r²SCAN run on rhombohedral BaCa2Sn2Zn2 [R-3m] finished: Fermi-level density of states g(EF) in the presence of SOC = 0.10 per eV per atom